{"formula": "Ce5Ho3N8", "sg": "R-3m", "xc": "r²SCAN", "M_tot (excl. Ho 4f) [μB per formula unit]": 0.00}